[TPSS] ScAlN2 in R-3m: unit cell volume (hexagonal axes) = 119.4 Å³, number of formula units Z = 3
[LDA] GaAl5PAs5 in P3m1: unit cell volume = 266.3 Å³, number of atoms in the cell = 12
[HSE06] Ba₂PdTe in R3̄m: unit cell volume (hexagonal axes, 12 atoms) = 476.8 Å³
[BEEF-vdW] Hf3GeO8 in Pmmm: unit cell volume (Z = 1) = 145.4 Å³
[r²SCAN] BaSn₂AsN in Pc: unit cell volume = 290.2 Å³, number of atoms in the cell = 10
[r²SCAN] MgInCu in P4/nmm: unit cell volume (Z = 2) = 113.2 Å³
[rVV10] HfTe₂Se in Pm: unit cell volume (Z = 2) = 228.8 Å³
[rev-vdW-DF2] LuAg₂ in I4/mmm: unit cell volume = 120.3 Å³, number of atoms in the cell = 6
[PBEsol] InGaAsSb in P3m1: unit cell volume = 113.4 Å³, number of formula units Z = 1
[HSE06] Cs₂KRhF₆ in Fm3̄m: unit cell volume = 763.2 Å³, number of atoms in the cell = 40
[mBEEF] Cd4Al2AsPN8 in Pm: unit cell volume = 200.8 Å³, number of atoms in the cell = 16
[r²SCAN] ScNiPdSi₃ in I4/mmm: unit cell volume = 358.8 Å³, number of formula units Z = 4
[SCAN+rVV10] Mg₅ZnGeO₈ in Immm: unit cell volume = 292.7 Å³, number of formula units Z = 2, volume per atom = 9.758 Å³
[HISS] YNbSi in P4/nmm: unit cell volume (6 atoms) = 123.8 Å³
[r²SCAN] RbLi₃Cd₄F₁₂ in Im3̄: unit cell volume = 539.2 Å³, number of formula units Z = 2, volume per atom = 13.48 Å³
[LDA] antimony triselenide (Sb₂Se₃) in C2/m: unit cell volume = 511.9 Å³, number of atoms in the cell = 20, volume per atom = 25.59 Å³